Calculated properties

compound & symmetry & theory & overall single-axis fraction of the CBM spin texture (HSE06) [%] & valley splitting energy at the top of the valence band with the HSE06 hybrid functional [meV] & difference between the minimum direct gap and the fundamental gap (HSE06+SOC) [eV] \\
\hline
monoclinic Pb₃Pt₇Se₁₂ & Cm & HSE06 with spin-orbit coupling & 53 & 0.000 & 0.09 \\
Cs4HgTeF4 & P3m1 & HSE06 with spin-orbit coupling & 50 & 0.000 & 0.00 \\
trigonal Ba₂Mg₄Bi₃Sb & P3m1 & HSE06 with spin-orbit coupling & 38 & 0.000 & 0.10 \\